DFT results

Formula, Symmetry, Method, Resistivity times mean free path along worst axis [×10⁻¹⁶ Ω m²]
Ca3PdSn5, #189, r2SCAN meta-GGA, 25.1